DFT results

* Co₄Ni₈Pt (space group C2/m): PBEsol+DMFT γ 300.8 mJ/(mol K²)
* Y2AgSi3 (space group Imm2): DFT (r2SCAN) E_above_hull 0.0 meV atom⁻¹, cohesion energy 4.85 eV per atom, N(EF) 0.31 per eV per atom, unrenormalised electronic heat capacity coefficient 4.38 mJ/(mol K²), D_calc 5.15 g/cm3
* CSSe₂Y₄ (space group P2/m): DFT (r2SCAN) E_above_hull 1 meV atom⁻¹, cohesion energy 5.83 eV per atom, N(EF) 0.29 per eV per atom, unrenormalised electronic heat capacity coefficient 5.52 mJ/(mol K²), D_calc 5.40 g/cm3
* AuCaSr (space group Pnma): DFT (r2SCAN) E_above_hull 8 meV atom⁻¹, cohesion energy 3.05 eV per atom, N(EF) 0.73 per eV per atom, unrenormalised electronic heat capacity coefficient 5.13 mJ/(mol K²), D_calc 5.70 g/cm3, formation energy with SOC -0.630 eV per atom